orthorhombic Na3K7Cl10 (Cmmm) by DFT (PBEsol) -> unit cell volume 1130 Å³, number of atoms in the cell 40
rhombohedral ThSc2CaO6 (R3) by HSE06 hybrid DFT -> volume of the unit cell (hexagonal axes, Z = 3) 395.7 Å³
rhombohedral ZrCaN2 (R-3m) by DFT (PBEsol) -> cell volume (hexagonal axes, 12 atoms) 156.3 Å³
cubic AlPtSi (F-43m) by r2SCAN meta-GGA -> unit-cell volume 195.0 Å³, number of formula units Z 4
Cs2LiCr(CN)6 (Fm-3m) by r2SCAN meta-GGA -> volume of the unit cell 1247 Å³, number of formula units Z 4
trigonal Al2Ga6TeSe7 (P3m1) by r2SCAN+D3(BJ) -> conventional cell volume 404.4 Å³, number of atoms in the cell 16
beta-Li3N by PET-OMat-S+D3(BJ) (machine-learned potential) -> unit cell volume 63.54 Å³, number of formula units Z 2
IrIn6 (P4/mmm) by HSE06 hybrid DFT -> unit cell volume 168.3 Å³, number of formula units Z 1
trigonal Co7MgO8 (P3m1) by DFT (PBE) (remark: not the ground state) -> volume of the unit cell (16 atoms) 189.4 Å³
rhombohedral HfZn2GeO6 (R3) by SevenNet-0 (machine-learned potential) -> volume of the unit cell (hexagonal axes) 325.4 Å³, number of formula units Z 3
cubic Cu4AgNb (F-43m) by PET-OMat-S (machine-learned potential) -> volume of the unit cell 327.0 Å³, number of formula units Z 4
Ru2PtAl3 (P2/m) by rev-vdW-DF2 -> cell volume (6 atoms) 82.05 Å³